DFT (r2SCAN) predicts that hexagonal SnMgSr (P63/mmc) has a theoretical band gap with spin-orbit coupling of 0.00 eV.
hybrid DFT (HSE06) gives Mg2SnS (R-3m) a theoretical band gap with spin-orbit coupling of 0.00 eV.
hybrid DFT (HSE06) gives La6SbAs5 (C2/m) a theoretical band gap with spin-orbit coupling of 0.00 eV.
DFT (r2SCAN) predicts that tetragonal ReHfNa2O6 (I4/m) has a theoretical band gap with spin-orbit coupling of 0.00 eV.